{"compound": "CuRuTa₂S₄", "space_group": "P1̄", "method": "r²SCAN", "volume of the unit cell (Z = 2) [Å³]": 291.2, "volume per atom [Å³]": 18.20}
{"compound": "PtZn₂", "space_group": "Cmcm", "method": "r²SCAN", "volume of the conventional unit cell (12 atoms) [Å³]": 169.0, "volume per atom [Å³]": 14.08}
{"compound": "Cs2KHSe2O8", "space_group": "C2/m", "method": "r²SCAN", "volume of the unit cell [Å³]": 512.4, "number of formula units Z": 2, "volume per atom [Å³]": 18.30}
{"compound": "LiZn₂GaSe₄", "space_group": "I4̄2m", "method": "PBEsol", "volume of the conventional unit cell (16 atoms) [Å³]": 360.8, "volume per atom [Å³]": 22.55}
{"compound": "MgZnTiO₄", "space_group": "P4₃22", "method": "r²SCAN", "cell volume V [Å³]": 297.9, "number of formula units Z": 4}
{"compound": "Rh4Ni", "space_group": "I4/m", "method": "LDA", "unit cell volume [Å³]": 127.0, "number of atoms in the cell": 10}
{"compound": "IrRh₂Fe₃Pt₂", "space_group": "Fmmm", "method": "MACE-MPA-0 (machine-learned potential)", "unit cell volume [Å³]": 451.8, "number of atoms in the cell": 32}
{"compound": "VRh₂Cu", "space_group": "Ama2", "method": "PBEsol", "volume of the unit cell [Å³]": 204.6, "number of atoms in the cell": 16}
{"compound": "Hf₂TiN₄", "space_group": "Pnma", "method": "r²SCAN", "volume of the conventional unit cell (28 atoms) [Å³]": 308.8}
{"compound": "K₂SrO₂", "space_group": "Ibam", "method": "HSE06", "volume of the unit cell [Å³]": 458.4, "number of formula units Z": 4}
{"compound": "AuBiTe", "space_group": "C2/c", "method": "PET-OMAD-S (machine-learned potential)", "remark": "doubtful: it relaxed to a cell whose proportions differ from the given one's by over 8%", "unit cell volume (Z = 8) [Å³]": 650.1}
{"compound": "C₁₈H₁₆N₄O₂", "space_group": "P1̄", "method": "rVV10", "volume of the conventional unit cell (40 atoms) [Å³]": 355.2}
{"compound": "LaN2", "space_group": "C2/c", "method": "r²SCAN", "unit cell volume (12 atoms) [Å³]": 177.4}
{"compound": "PtVSbS₆", "space_group": "P312", "method": "r2SCAN+rVV10", "unit-cell volume (Z = 1) [Å³]": 187.1}
{"compound": "CsCu2F6", "space_group": "I41/amd", "method": "r²SCAN", "unit cell volume (Z = 4) [Å³]": 531.7, "volume per atom [Å³]": 14.77}
{"compound": "La₂Ni₂In", "space_group": "P4/mbm", "method": "r²SCAN", "volume of the unit cell [Å³]": 225.0, "number of atoms in the cell": 10}